1. MgSc2SnO6 (R3, no. 146): GGA-PBEsol lowest optical-branch frequency at the BZ center (negative for an imaginary mode) 186.2 cm-1, one-third of the trace of the high-frequency dielectric tensor 4.371, zero-frequency electronic refractive index (directional average) 2.091, birefringence (ne − no) -0.059
2. Cs3K3CaI8 (R-3m, no. 166): r²SCAN+rVV10 shortest Ca–I bond length 3.17 Å, shortest K–I bond length 3.49 Å, shortest Cs–I bond length 3.78 Å